Simulation summary

compound & symmetry & method & result \\
\hline
Al$_4$Na$_3$KSe$_6$ & C2/m, #12 & r2SCAN+rVV10 & distance to the convex hull 14 meV/atom; cohesive energy of the solid 3.67 eV/atom; crystallographic density D$_x$ 3.31 g/cm^3 \\
AmTlBr$_3$ & Cmcm, #63 & r2SCAN+rVV10 & distance to the convex hull 40 meV/atom; cohesive energy of the solid 3.50 eV/atom; crystallographic density D$_x$ 6.76 g/cm^3; SOC-corrected formation energy -1.531 eV/atom \\